LaPtZn (P-6m2); DFT (r2SCAN); unit cell volume (3 atoms): 67.44 Å³